Simulation summary

Formula, Space group, Theory, Result
C13H13NOS, P21, r2SCAN+rVV10, average net Bader charge per C atom 0.12 e; average net Bader charge per H atom 0.07 e; average net Bader charge per O atom -1.24 e; average net Bader charge per N atom -1.30 e; average net Bader charge per S atom 0.09 e
calcium palladium indium oxide (Ca2PdInO6), P21/c, r2SCAN meta-GGA, average net Bader charge per Ca atom 1.60 e; average net Bader charge per Pd atom 1.61 e; average net Bader charge per In atom 1.96 e; average net Bader charge per O atom -1.13 e
Sr2GeF8, C2/m, r2SCAN meta-GGA, average net Bader charge per Sr atom 1.74 e; average net Bader charge per Ge atom 2.82 e; average net Bader charge per F atom -0.79 e
K2In2SnO6, C2/m, r2SCAN meta-GGA, average net Bader charge per K atom 0.85 e; average net Bader charge per In atom 1.90 e; average net Bader charge per Sn atom 2.47 e; average net Bader charge per O atom -1.33 e
La2TaO4Cl3, Pmmn, r2SCAN meta-GGA, average net Bader charge per La atom 2.22 e; average net Bader charge per Ta atom 2.96 e; average net Bader charge per O atom -1.28 e; average net Bader charge per Cl atom -0.76 e
gallium tantalate (GaTaO4), Pnc2, r2SCAN meta-GGA, average net Bader charge per Ga atom 2.05 e; average net Bader charge per Ta atom 3.04 e; average net Bader charge per O atom -1.27 e
calcium silver aluminum silicide (Ca3AgAl3Si2), P-62m, r2SCAN meta-GGA, average net Bader charge per Ca atom 1.33 e; average net Bader charge per Ag atom -1.85 e; average net Bader charge per Al atom 0.76 e; average net Bader charge per Si atom -2.21 e
LaFe2B2, I4/mmm, r2SCAN meta-GGA, average net Bader charge per La atom 1.53 e; average net Bader charge per Fe atom 0.15 e; average net Bader charge per B atom -0.92 e